DFT results

InVO4 (I41/a, #88) was studied in PBEsol+U, where its conventional cell volume (24 atoms) equals 266.5 Å³.